A neutral Au vacancy in Au (Fm-3m) (Au-rich) was studied in r2SCAN, where its formation energy equals 0.46 eV. Experimentally, Au (fcc, Fm-3m) has a vacancy formation energy of 0.94 eV (dilatometry and X-ray lattice expansion).